Er2Si2O7 [C2/m] | DFT-r2SCAN | volume of the conventional unit cell: 279.8 Å³ | number of formula units Z: 2 | volume per atom: 12.72 Å³
Sr6N3Cl2F [P-3m1] | rev-vdW-DF2 | volume of the conventional unit cell (12 atoms): 256.7 Å³
TaPd3 [P63/mmc] | DFT-PBEsol | volume of the conventional unit cell (8 atoms): 119.7 Å³
AuCdSi3As5 [P1] | DFT-r2SCAN | cell volume V (10 atoms): 227.8 Å³
GdFe4Ga2Al6 [Immm] | DFT-r2SCAN | volume of the unit cell: 381.9 Å³ | number of formula units Z: 2
TcCCl7 [Amm2] | r2SCAN+rVV10 | unit cell volume (Z = 2): 512.3 Å³
La2Cu5Si3 [Ibam] | DFT-r2SCAN | cell volume: 684.4 Å³ | number of formula units Z: 4
half-Heusler NbCoSb [F-43m] | DFT-r2SCAN | unit cell volume: 210.4 Å³ | number of atoms in the cell: 12
CuCd2InSe4 [I-42m] | MS0 | unit cell volume: 426.9 Å³ | number of atoms in the cell: 16
Na4Cu2PSb [Amm2] | HSE12s | conventional cell volume: 359.1 Å³ | number of formula units Z: 2
Hf2ZrNb2N5 [I4mm] | PET-MAD-S 1.6 (machine-learned potential) | volume of the unit cell (20 atoms): 228.5 Å³
HfZrNi4 [F-43m] | TM | unit-cell volume: 324.0 Å³ | number of formula units Z: 4 | volume per atom: 13.50 Å³
InAlAsSb [R3m] | DFT-PBE | volume of the conventional unit cell (hexagonal axes, 12 atoms): 358.2 Å³
Ga4PAs2Sb [Pmm2] | DFT-r2SCAN | unit-cell volume: 187.8 Å³ | number of formula units Z: 1 | volume per atom: 23.48 Å³
HfPdAuGa [F-43m] | DFT-r2SCAN | unit cell volume: 271.8 Å³ | number of formula units Z: 4
Cs2Pd3Se4 [Fmmm] | r2SCAN+rVV10 | unit cell volume: 1015 Å³ | number of atoms in the cell: 36 | volume per atom: 28.20 Å³